{"compound": "Zn2SnGeAs4", "space_group": "I-4", "method": "r2SCAN", "isotropic average of the electronic dielectric tensor": 13.77}
{"compound": "anti-K2NiF4-type As2Ba4O", "method": "r²SCAN+rVV10 and r²SCAN", "isotropic average of the electronic dielectric tensor": 7.67}
{"compound": "AlIn2Sb3", "space_group": "I-4m2, No. 119", "method": "r²SCAN+rVV10 and r²SCAN", "isotropic average of the electronic dielectric tensor": 12.85}
{"compound": "Ag2CdS4Sn", "space_group": "Pmn2_1, No. 31", "method": "r2SCAN", "isotropic average of the electronic dielectric tensor": 6.60, "isotropic average of the static dielectric tensor": 9.4, "average polar phonon energy [meV]": 31, "average phonon energy [meV]": 21}
{"compound": "AsSr", "space_group": "P-6m2, No. 187", "method": "r²SCAN+rVV10 and r²SCAN", "isotropic average of the electronic dielectric tensor": 8.16}
{"compound": "stillwellite-type lead borophosphate", "method": "r2SCAN", "isotropic average of the electronic dielectric tensor": 3.44}
{"compound": "As2CuYZn", "space_group": "P3m1, No. 156", "method": "r2SCAN", "isotropic average of the electronic dielectric tensor": 16.94}